crystal & symmetry & method & remark & result \\
\hline
Mo1 N2 Nb1 & R$\bar{3}$m & PET-MAD-S 1.6 (machine-learned potential) & doubtful: it relaxed to a cell whose proportions differ from the given one's by over 8% & cell volume (hexagonal axes, 12 atoms) 125.3 Å³ \\
Ag4 In4 Se5 Te3 & P1 & PET-OMat-S (machine-learned potential) & - & cell volume 498.8 Å³; number of formula units Z 1 \\
Ca2 O6 Sb1 Sc1 & Fm$\bar{3}$m & MS-PBEl & - & cell volume 522.9 Å³; number of atoms in the cell 40 \\
In4NP3 & Amm2 & DFT-LDA & - & cell volume 355.9 Å³; number of atoms in the cell 16 \\